Calculated properties

Crystal; Symmetry; Case; Functional; Lattice thermal conductivity anisotropy ratio κ_max/κ_min at 300 K (BTE, r2SCAN+U, one element's mass changed); Mean phonon Γ/ω at 300 K (r2SCAN+U BTE, atomic mass of one species altered) [%]; Relative coherence contribution to the lattice thermal conductivity at 300 K (BTE, r2SCAN+U, mass of one element modified) [%]; Ratio of four-phonon to total scattering for heat-transporting modes at T = 300 K in an r2SCAN+U BTE calculation with the mass of one atomic species altered [%]; Phonon mean free path at 50% cumulative lattice thermal conductivity at 300 K (BTE, r2SCAN+U, one element's mass changed) [nm]
Mg2VCl6 (magnesium vanadium chloride); C2/m; temperature: 300, mass of: V, mass: 24.3; Boltzmann equation in r2SCAN+U+rVV10, with V's mass set to 24.3; 9.08; 1.60; 3.00; 8.0; 21.0